Task: estimate the r2SCAN result for a neutral N vacancy in CaLa5N6 [C2/m] (site 8j at 0.25 0.33 0.75, N-rich).
Answer: E_f (unrelaxed) 1.07 eV